r2SCAN gives Pd2BeZn (No. 123) a magnetic moment of 0.00 μB per formula unit. PBEsol predicts that Y2Si2O7 (No. 5) has a total spin moment of 0.00 μB per formula unit. r2SCAN predicts that double perovskite Cs2NaYCl6 has a magnetic moment of 0.00 μB/formula unit. r2SCAN gives Mn6TiO8 (No. 225) a magnetic moment of 0.00 μB per formula unit. r²SCAN+U predicts that Ba2V3O9 (No. 4) has a total spin moment of 0.00 μB per formula unit. r2SCAN gives FeNi4 (No. 87) a total magnetic moment of 5.84 μB/formula unit. r²SCAN+rVV10 predicts that LaHfNbO5 (Pca21) has a magnetic moment of 0.00 μB/formula unit. HSE06 gives Eu3CoO4 (No. 221) (remark: another spin order may be lower) a net magnetic moment of 22.16 μB per formula unit.